First-principles data

HSE06 hybrid DFT gives La2MnFeO6 (P-1) a largest sphere-integrated Fe moment magnitude of 3.34 μ_B and a largest sphere-integrated Mn moment magnitude of 2.80 μ_B.

r2SCAN meta-GGA predicts that Al₉Ni₃Er (#155) has an Er 5d partial density of states at the Fermi level per eV per Er atom of 0.39, a Ni 3d partial density of states at the Fermi level per eV per Ni atom of 0.15 and an Al 3p partial density of states at the Fermi level per eV per Al atom of 0.12.

HSE06 hybrid DFT predicts that AlHf₄ (#87) has a lowest zone-center optical phonon frequency (negative if imaginary) of 73.20 cm⁻¹.

r2SCAN with spin–orbit coupling gives holes in LiGe₂N₃ (#36) a Seebeck coefficient at 600 K and a carrier concentration of 1e+18 cm⁻³ of 841 μV K⁻¹, a Seebeck coefficient at 600 K and a carrier concentration of 1e+19 cm⁻³ of 643 μV K⁻¹, a Seebeck coefficient at 600 K and a carrier concentration of 1e+20 cm⁻³ of 445 μV K⁻¹ and a Seebeck coefficient at 600 K and a carrier concentration of 1e+21 cm⁻³ of 252 μV K⁻¹.

r2SCAN meta-GGA gives Y₂TeO₆ (#19) a square of the largest thickness-shear coupling factor k of 1.2 %, a largest thin-film piezoelectric coefficient e_31,f of 0.40 C m⁻² and a highest piezoelectric harvester figure of merit of 1.5 GPa.

GGA-PBEsol gives Co5Ni2 (I4/mmm) (at 2 GPa) a unit-cell parameter a of 2.440 Å, a c-axis length of 24.20 Å, a crystallographic density D_x of 9.502 g/cm³, an average nearest-neighbor distance of 2.438 Å and an average Co-site bond length (12 nearest neighbors) of 2.439 Å.

r2SCAN meta-GGA gives Ba2Ga3Al5 (Ibam) a bulk modulus of 57 GPa.

r2SCAN+rVV10 shifted to the HSE06 gap predicts that MgSbSe2Br (C2/m) has a calculated absorption onset relative to the band gap of 0.14 eV, a direct absorption onset at α = 10 μm⁻¹ of 2.82 eV, an α_dir(589 nm) of 0.00 per μm and a theoretical maximum power conversion efficiency of a 0.5 μm thick solar cell from direct absorption of 13.6 %.

r2SCAN+rVV10 predicts that Ac₂TeS₂ (#164) has an energy above the convex hull of 0.0 meV/atom, a cohesive energy (E_coh) of 5.65 eV per atom, a crystallographic density D_x of 6.48 g/cm³ and a formation energy with SOC of -2.372 eV per atom.

r2SCANh predicts that MnPd2F6 (C2/m) has a maximum atomic magnetic moment μ_max of 4.18 μ_B, a μ_0M of 0.00 T and an energy by which FM order is favored over the best competing order of -52 meV per magnetic atom.

r2SCAN+rVV10 predicts that OsCdBr₆ (#12) has a volume of 28.8 Å^3/atom.

HSE06 hybrid DFT predicts that AgBaAsS₄ (#82) has a calculated E_g (direct) of 2.63 eV and a bandgap calculated with spin–orbit coupling (SOC) of 2.59 eV.